Calculated properties

formula & space group & method & result \\
\hline
Ag$_{5}$Zn$_{4}$Sn & P4/mmm & r2SCAN meta-GGA & mean Ag Bader volume 18.3 Å^3; mean Zn Bader volume 13.3 Å^3; mean Sn Bader volume 23.7 Å^3 \\
NaCuMnSe2 & P3m1 & r2SCAN meta-GGA & net magnetic moment μ 0.00 μB/atom \\